compound  space group  theory  result
orthorhombic KSnO2F  Pmma  r²SCAN  unit cell volume (10 atoms) 137.5 Å³; volume per atom 13.75 Å³
orthorhombic ZrTiGe2O8  Immm  r²SCAN  unit cell volume 252.2 Å³; number of formula units Z 2
In2Ga4Te3Se3  Cm  r²SCAN+D3(BJ)  unit cell volume (Z = 2) 700.2 Å³; volume per atom 29.17 Å³
tetragonal CdIn2SiAs4  I-42m  GGA-PBEsol  unit cell volume (16 atoms) 415.0 Å³; volume per atom 25.94 Å³
tetragonal Cu4TiSe4  I-42m  r²SCAN+rVV10  unit cell volume (Z = 2) 349.2 Å³
tetragonal NbPt3Al2  P4/mmm  GGA-PBEsol  unit cell volume 88.55 Å³; number of formula units Z 1
tetragonal ordered Ag2Mg0.875Cd0.125O4  I-4  r²SCAN  unit cell volume 1295 Å³; number of atoms in the cell 112; volume per atom 11.56 Å³
rhombohedral NiZrO3  R-3  GGA-PBEsol  unit cell volume (hexagonal axes) 332.9 Å³; number of atoms in the cell 30
LiZr3N4  R-3m  r²SCAN  unit cell volume (hexagonal axes) 597.6 Å³; number of atoms in the cell 48; volume per atom 12.45 Å³
VNb9  P4/mmm  GGA-PBEsol  unit cell volume (Z = 1) 170.4 Å³
orthorhombic Y2Ag3Pt3P2  Fmm2  PET-MAD-S 1.6 (machine-learned potential)  unit cell volume 739.5 Å³; number of formula units Z 4
tetragonal Ga2NAs  P-4m2  revPBE  unit cell volume (4 atoms) 71.47 Å³
orthorhombic Sr2BiO2(AsO4)  Cmc21  r²SCAN  unit cell volume 662.4 Å³; number of atoms in the cell 40
orthorhombic CdPb3SSeTe2  Fmmm  GGA-PBEsol  unit cell volume 1926 Å³; number of atoms in the cell 64
rhombohedral YAlN2  R3m  LAK  unit cell volume (hexagonal axes) 173.7 Å³; number of formula units Z 3
orthorhombic CrAl2Ga2  Fmmm  HSE06  unit cell volume 353.0 Å³; number of formula units Z 4
triclinic manganous chloride (MnCl2)  P-1  GGA-PBE  unit cell volume 413.3 Å³; number of formula units Z 6; volume per atom 22.96 Å³
orthorhombic CsLa2CuSe4  Cmcm  HSE06  unit cell volume (Z = 4) 979.5 Å³; volume per atom 30.61 Å³
ScGa  Cmcm  GGA-PBEsol  unit cell volume (Z = 4) 155.0 Å³
monoclinic Ir2BiSbP2  P21  HSE06  unit cell volume (12 atoms) 226.8 Å³
tetragonal Mg5LaY2  I4/mmm  GGA-PBEsol  unit cell volume (16 atoms) 420.1 Å³
monoclinic GeTaSe4  C2/m  r²SCAN+rVV10  unit cell volume (Z = 2) 280.8 Å³
hexagonal Mn3Sn  P63/mmc  LDA  unit cell volume 102.2 Å³; number of formula units Z 2; volume per atom 12.78 Å³
cubic NbW2Mo  F-43m  r²SCAN  unit cell volume 260.0 Å³; number of atoms in the cell 16